Calculated properties

According to PBEsol+DMFT at 600 K with a fixed double counting, MnFeGa2 (P4/mmm, tetragonal) has a share of the density of states projected onto magnetic ions at the poorer gap edge in dynamical mean-field theory (0 if there is no gap or a wide band sets it) of 0.00 %. According to DFT (r2SCAN), Sr2Ca2In2N (I41/amd, tetragonal) has a product of resistivity and electron mean free path along the least favourable axis of 774 ×10⁻¹⁶ Ω m².